First-principles data

formula, symmetry, case, theory, electronic heat capacity coefficient γ [mJ/(mol K²)]
Pb2Rh, "Fm-3m, #225", -, PBEsol+DMFT, 3.801
VPtS3Se, P3m1, -, PBEsol+DMFT, 30.654
Hf2N4VZr, "P3m1, #156", in the unit cell of Hf2ZrTaN4, PBEsol+DMFT, 15.728
AuGa2PdZr2, "P-3m1, #164", "P-3m1 ordered phase, 25% dissimilar pairs", PBEsol+DMFT, 8.154
FeIY, "P-3m1, #164", in the unit cell of YGaI, PBEsol+DMFT, 18.168
Cu2NiSn4, "C2/m, #12", -, PBEsol+DMFT, 6.657
Ti6Al2O, P-3m1, "(0001) surface, 4.6 Å film", PBEsol+DMFT, 46.026
Al6Co3PtRh2, "Amm2, #38", -, PBEsol+DMFT, 35.02
Y2PdAg, Fm-3m, on the lattice of Sc2PdAg, PBEsol+DMFT, 7.480
L12 CoPt3, -, "uniaxial ε_[001] = +1%, ε⊥ = 0", PBEsol+DMFT, 80.04
Zr2TiCN2, P3m1, +2.4% shear strain between [0001] and [1-100], PBEsol+DMFT, 4.956
MoCo2, Immm, -, PBEsol+DMFT, 18.771